First-principles data

- Na3B3O4(OH)4 (space group #9): DFT-r2SCAN electron Frohlich coupling 3.70, electron polaron binding 217 meV, electron polaron mass 1.3 m_e, hole Frohlich coupling 15.4, mean longitudinal polar phonon 56 meV
- Sn5O(PO4)6 (space group #148): DFT-r2SCAN electron Frohlich coupling 5.16, electron polaron binding 237 meV, electron polaron mass 4.2 m_e, hole Frohlich coupling 13.1, mean longitudinal polar phonon 42 meV
- SrBiCuS3 (space group #62): DFT-r2SCAN electron Frohlich coupling 2.45, electron polaron binding 66 meV, hole Frohlich coupling 2.65, hole polaron binding 72 meV, hole polaron mass 3.0 m_e, mean longitudinal polar phonon 26 meV
- BaO3 (space group #41): DFT-r2SCAN electron Frohlich coupling 5.95, hole Frohlich coupling 8.27, mean longitudinal polar phonon 30 meV
- Ba2BiInS5 (space group #36): r²SCAN+rVV10 and r²SCAN electron Frohlich coupling 1.52, electron polaron binding 41 meV, electron polaron mass 0.42 m_e, hole Frohlich coupling 2.51, hole polaron binding 68 meV, hole polaron mass 1.5 m_e
- AgPd(BF4)F2 (space group P1): DFT-r2SCAN electron Frohlich coupling 16.9, hole Frohlich coupling 9.66, mean longitudinal polar phonon 28 meV
- Tl2Hg2PdCl8 (space group #12): r²SCAN+rVV10 and r²SCAN electron Frohlich coupling 8.19, mean longitudinal polar phonon 14 meV
- SrCaTe2 (space group R-3m): r²SCAN+rVV10 and r²SCAN electron Frohlich coupling 1.25, electron polaron binding 31 meV, electron polaron mass 0.46 m_e, hole Frohlich coupling 1.39, hole polaron binding 34 meV, hole polaron mass 0.68 m_e
- MgCdSe2 (space group #122): r²SCAN+rVV10 and r²SCAN electron Frohlich coupling 0.626, electron polaron binding 19 meV, electron polaron mass 0.19 m_e, hole Frohlich coupling 1.52, hole polaron binding 46 meV, mean longitudinal polar phonon 30 meV
- MgZn2F6 (space group #136): DFT-r2SCAN electron Frohlich coupling 3.29, electron polaron binding 192 meV, electron polaron mass 1.0 m_e, hole Frohlich coupling 9.41, mean longitudinal polar phonon 56 meV
- MgSO4 (space group #63): DFT-r2SCAN electron Frohlich coupling 2.41, electron polaron binding 181 meV, electron polaron mass 0.80 m_e, hole Frohlich coupling 5.13, hole polaron binding 404 meV, mean longitudinal polar phonon 73 meV
- defect chalcopyrite HgGa2S4: DFT-r2SCAN electron Frohlich coupling 0.848, electron polaron binding 23 meV, electron polaron mass 0.25 m_e, hole Frohlich coupling 1.71, hole polaron binding 47 meV
- NH4BePO4 (space group Pna21): DFT-r2SCAN electron Frohlich coupling 2.64, electron polaron binding 215 meV, electron polaron mass 0.92 m_e, hole Frohlich coupling 7.03, mean longitudinal polar phonon 79 meV
- SrP2 (space group P21/c): DFT-r2SCAN electron Frohlich coupling 1.04, electron polaron binding 24 meV, electron polaron mass 0.66 m_e, hole Frohlich coupling 1.13, hole polaron binding 26 meV, hole polaron mass 0.86 m_e
- Na3AlF6 (space group #14): DFT-r2SCAN electron Frohlich coupling 4.95, electron polaron binding 257 meV, electron polaron mass 2.2 m_e, hole Frohlich coupling 31.1, mean longitudinal polar phonon 48 meV
- La3Sc5O12 (space group Ia-3d): DFT-r2SCAN electron Frohlich coupling 2.69, electron polaron binding 183 meV, electron polaron mass 1.7 m_e, hole Frohlich coupling 3.97, hole polaron binding 275 meV, hole polaron mass 5.2 m_e